DFT results

GGA-PBE gives SnSi3 in P3m1 a V/N of 24 Å³/atom. GGA-PBE gives rhombohedral MgFeO₃ in R3̄ (+1.5% biaxial strain in the (0001) plane) a V/N of 10 Å³/atom.